Simulation summary

crystal  space group  system  functional  remark  result
WSSe  -  free-standing 2D crystal, two layers, turned 180°, Se over S  DFT-PBE  doubtful  conduction band minimum below the vacuum level 4.67 eV
tetragonal Na4FeBi4As  I4/mmm, #139  -  DFT (r2SCAN)  -  net spin moment 0.00 μ_B/atom